GeSiCSn [R3m, rhombohedral]; AM05; cell volume V (hexagonal axes, 12 atoms): 220.7 Å³
L10 CuPd [P4/mmm, tetragonal]; PBEsol; cell volume V: 26.00 Å³; number of atoms in the cell: 2; volume per atom: 13.00 Å³
Sc4Rh2Ir [R-3m]; r2SCAN; cell volume V (hexagonal axes, 21 atoms): 391.2 Å³
SrAu2Al3 [C2/m, monoclinic]; r2SCAN; cell volume V: 512.9 Å³; number of formula units Z: 4
BiSc6Se5 [C2/m, monoclinic]; r2SCAN; cell volume V: 514.8 Å³; number of formula units Z: 2
CdAuP [P63/mmc]; SCAN; cell volume V (Z = 2): 117.1 Å³; volume per atom: 19.52 Å³
VSbO5 [P212121]; r2SCAN+U+rVV10; cell volume V: 421.1 Å³; number of formula units Z: 4
LiCu3 [Pm-3m, cubic]; TM; cell volume V (4 atoms): 45.22 Å³
Cd2HgZn3Se6 [P3m1, trigonal]; Stillinger-Weber (force field); cell volume V: 301.7 Å³; number of formula units Z: 1; volume per atom: 25.14 Å³
MgIrIn [Fddd]; r2SCAN+rVV10; cell volume V: 922.1 Å³; number of formula units Z: 16
Co4S5 [I-4, tetragonal]; r2SCAN; cell volume V (18 atoms): 330.3 Å³; volume per atom: 18.35 Å³
hcp Ru [P63/mmc]; WC; cell volume V: 26.98 Å³; number of atoms in the cell: 2
MgSe [R-3m]; vdW-DF-cx; cell volume V (hexagonal axes): 357.3 Å³; number of formula units Z: 6
HfSBr [Pmmn, orthorhombic]; r2SCAN+rVV10; cell volume V: 141.0 Å³; number of atoms in the cell: 6
3R-calcium digermanide; PBEsol; cell volume V (hexagonal axes, 9 atoms): 210.6 Å³
Zr3CoPd2Ge3 [Amm2]; r2SCAN; cell volume V: 298.0 Å³; number of formula units Z: 2
Heusler VFe2Al; PBEsol; cell volume V (Z = 4): 179.2 Å³
MnWS2Se2 [P-3m1, trigonal]; r2SCAN+rVV10; cell volume V: 116.2 Å³; number of formula units Z: 1
Fe2AuAs [P4/mmm]; r2SCAN+rVV10; cell volume V: 234.1 Å³; number of formula units Z: 4
ordered Si0.75Sn0.25 [C2/m, monoclinic]; PET-MAD-S 1.6 (machine-learned potential); cell volume V: 375.8 Å³; number of atoms in the cell: 16
Rb4SeSO6 [P3m1]; r2SCAN; cell volume V (Z = 1): 251.2 Å³
ErSi (erbium monosilicide) [Cmcm, orthorhombic]; revTPSS; cell volume V (Z = 4): 163.4 Å³
GaScAlBN4 [Aem2, orthorhombic]; MACE-MPA-0 (machine-learned potential); cell volume V (32 atoms): 326.6 Å³
Ca2Pb3O8 [C2/m, monoclinic]; r2SCAN; cell volume V: 396.8 Å³; number of formula units Z: 2; volume per atom: 15.26 Å³
BiAlF6 [R-3]; PBEsol; cell volume V (hexagonal axes, 24 atoms): 351.1 Å³
ZrTaF6 [Fm-3m]; r2SCAN; cell volume V (Z = 4): 571.7 Å³
InAlBi2 [Pmmm]; RPBE; cell volume V: 118.6 Å³; number of formula units Z: 1
PbSiO3 (lead metasilicate) [Pm-3m, cubic]; SevenNet-l3i5 (machine-learned potential); cell volume V: 52.64 Å³; number of atoms in the cell: 5; volume per atom: 10.53 Å³
AlNbO4 [P-4m2]; PBEsol; cell volume V (Z = 1): 58.36 Å³
WNbCN [R3m]; PBE; cell volume V (hexagonal axes, Z = 3): 130.9 Å³
Rb4KAgTe2H2 [I4/mmm, tetragonal]; PBEsol; cell volume V (20 atoms): 607.1 Å³
ScBeB [P-6m2]; r2SCAN+rVV10; cell volume V: 35.43 Å³; number of atoms in the cell: 3; volume per atom: 11.81 Å³